Simulation summary

r2SCAN meta-GGA predicts that MgCu3 (space group Pm-3m) has a cell volume (Z = 1) of 51.68 Å³. GFN1-xTB (tight binding) gives GeBi2Te4 (space group R-3m) a volume of the unit cell (hexagonal axes) of 590.5 Å³ and a number of atoms in the cell of 21. r2SCAN+D4 gives TiPO3N (space group Ama2) a unit-cell volume of 257.3 Å³ and a number of formula units Z of 4. r2SCAN meta-GGA predicts that LaPt4B (space group P6/mmm) has a unit cell volume of 200.8 Å³ and a number of atoms in the cell of 12. r2SCAN meta-GGA predicts that SrZn2AlSi (space group I4mm) has a unit-cell volume of 198.2 Å³, a number of formula units Z of 2 and a volume per atom of 19.82 Å³. PBE+U predicts that RbCu2CoO3 (space group Pnma) has a cell volume V of 546.6 Å³ and a number of formula units Z of 4. r2SCAN+U gives CsBa2MoF8 (space group P2/m) a unit-cell volume (Z = 1) of 227.6 Å³ and a volume per atom of 18.97 Å³. GGA-PBE predicts that K3Ag6Nb2PS12 (space group I222) has a unit-cell volume of 1199 Å³ and a number of formula units Z of 2. CHGNet 0.3.0 (machine-learned potential) gives Ag2InSbSe4 (space group I-4m2) a unit cell volume (16 atoms) of 380.7 Å³. r2SCAN meta-GGA gives Sc3AsSeS (space group Imm2) a cell volume V of 234.5 Å³ and a number of atoms in the cell of 12. r2SCAN meta-GGA gives Cd4S3Te (space group Pm) a volume of the unit cell of 221.0 Å³, a number of formula units Z of 1 and a volume per atom of 27.63 Å³. bond-order (force field) gives Cd4Se3Te (space group Cm) a unit-cell volume of 464.5 Å³, a number of formula units Z of 2 and a volume per atom of 29.03 Å³. PET-OMat-S (machine-learned potential) gives U2Fe2Ga (space group P4/mbm) a unit cell volume (10 atoms) of 165.5 Å³ and a volume per atom of 16.55 Å³. r2SCAN meta-GGA gives BaPbZr2O6 (space group Imm2) a conventional cell volume (20 atoms) of 295.8 Å³. r2SCAN meta-GGA predicts that MgSnSe2 (space group P4/mmm) has a unit cell volume of 97.13 Å³, a number of atoms in the cell of 4 and a volume per atom of 24.28 Å³. rVV10 gives CS2 (space group Cmce) a unit cell volume of 297.2 Å³ and a number of atoms in the cell of 12. r2SCAN meta-GGA gives K4Pd2SO5 (space group Cm) a cell volume V (Z = 2) of 368.2 Å³. GGA-PBEsol predicts that Pb2ZrSnO6 (space group P4mm) has a unit-cell volume of 140.6 Å³ and a number of formula units Z of 1. r2SCAN+D3(BJ)-ATM gives ZnO (zinc(II) oxide) (space group R3m) a cell volume V (hexagonal axes) of 211.1 Å³ and a number of atoms in the cell of 18. r2SCAN meta-GGA predicts that Y6Ir5 (space group Immm) has a unit cell volume of 473.7 Å³ and a number of atoms in the cell of 22. r2SCAN meta-GGA gives SrPbS2 (space group R-3m) a volume of the conventional unit cell (hexagonal axes) of 327.6 Å³, a number of formula units Z of 3 and a volume per atom of 27.30 Å³. r2SCAN+rVV10 gives LiN3 (space group C2/m) a conventional cell volume (8 atoms) of 83.28 Å³. r2SCAN+rVV10 gives BeSc6Br10 (space group P-1) a conventional cell volume (17 atoms) of 437.9 Å³. PET-OMAD-S (machine-learned potential) gives In3AlP4 (space group P3m1) a conventional cell volume of 192.8 Å³, a number of formula units Z of 1 and a volume per atom of 24.11 Å³. r2SCAN+U+rVV10 gives MnFe3In2O9 (space group Cmcm) a conventional cell volume of 682.2 Å³, a number of atoms in the cell of 60 and a volume per atom of 11.37 Å³. PBEsol+D3 gives Mg2STe (space group I-42d) a unit-cell volume of 436.8 Å³ and a number of formula units Z of 4. SevenNet-0 (machine-learned potential) gives BaCuSbTe3 (space group P21/m) a cell volume V (12 atoms) of 405.5 Å³. r2SCAN meta-GGA predicts that zinc-blende gallium(III) nitride (space group F-43m) has a unit cell volume of 91.36 Å³ and a number of formula units Z of 4. DFT-LDA gives AsSb3SeTe5 (space group Cm) a volume of the conventional unit cell of 586.8 Å³ and a number of formula units Z of 2. TM gives PtRhAl2 (space group Fm-3m) a cell volume V of 219.3 Å³ and a number of formula units Z of 4. r2SCAN meta-GGA gives MnGa4 (space group Im-3m) (remark: not the ground state) a unit-cell volume of 170.7 Å³ and a number of atoms in the cell of 10. SevenNet-0 (machine-learned potential) predicts that Mo2RhCo (space group Pmmn) has a volume of the unit cell of 112.0 Å³ and a number of atoms in the cell of 8.